Simulation summary

Within r²SCAN, Y2Ge in Imma, No. 74 is found to have an E_f of -0.78 eV per atom. Within r²SCAN, Y4CoCuPd in P2/m is found to have an E_f of -0.27 eV per atom. Within r²SCAN, AgSeF6 in Fm-3m, No. 225 is found to have an E_f of -1.55 eV per atom. Within r2SCAN+rVV10, Nd2CoSb4 in P-4m2, No. 115 is found to have an E_f of -0.81 eV per atom. ZrTaNb2Ge2 in P4mm, No. 99 was studied in optB86b-vdW (remark: doubtful: it includes the strain energy of another functional's geometry), where its E_f equals -0.50 eV per atom. Within GGA-PBEsol, MgCd2Te3 in Cc, No. 9 is found to have an E_f of -0.53 eV per atom. ordered Ga0.5Al0.5Sb in R3m, No. 160 was studied in PET-OMat-S (machine-learned potential), where its E_f equals -0.14 eV per atom. Within r²SCAN, Y3AuZn3 in Imm2, No. 44 is found to have an E_f of -0.52 eV per atom. Within r²SCAN, Cu2MgSnSTe3 in Cm, No. 8 is found to have an E_f of -0.46 eV per atom. Within TPSS, BaSrRu2O6 in P3m1, No. 156 (remark: doubtful: it includes the strain energy of another functional's geometry) is found to have an E_f of -1.81 eV per atom. Within r²SCAN, Ta5B2P in I4/mcm, No. 140 is found to have an E_f of -0.82 eV per atom. LaP5 in P21/m was studied in r²SCAN, where its E_f equals -0.69 eV per atom. BiFe2I8 in Cm, No. 8 was studied in r2SCAN+U+rVV10, where its E_f equals -0.34 eV per atom. Sc2PdS in Cmcm, No. 63 was studied in r²SCAN, where its E_f equals -1.48 eV per atom. Y2TaNbSi2 in P-4m2, No. 115 was studied in HSE, where its E_f equals -0.72 eV per atom. Within MS2, Zr3PtNiAgAl3 in P-6, No. 174 (remark: doubtful: it includes the strain energy of another functional's geometry) is found to have an E_f of -0.68 eV per atom.